orthorhombic RuNiMg2As2 (Ibam) | r2SCAN | R at λ = 450 nm: 37 % | R at λ = 550 nm: 33 % | R at λ = 633 nm: 35 % | R at λ = 650 nm: 37 %
Pt3Y on amorphous SiO2 | r2SCAN with HSE06 band edges (remark: a learned potential made the glass; doubtful) | Schottky barrier Φp: 5.19 eV
orthorhombic LaCa2Si4 (Immm) | r2SCAN | ρph(300 K) along the best-conducting direction (r2SCAN, SOC-corrected where applicable): 23.77 uOhm cm
orthorhombic NiCrB3 (Cmcm) | r2SCAN (remark: metallic, and in good metals electrons carry most of the heat) | Pugh's ratio B/G: 1.54 | P-wave velocity VP: 8.87 km s⁻¹ | S-wave velocity VS: 5.23 km s⁻¹ | vm: 5.80 km s⁻¹ | T_Debye: 870 K | minimum phonon thermal conductivity: 2.7 W/(m K)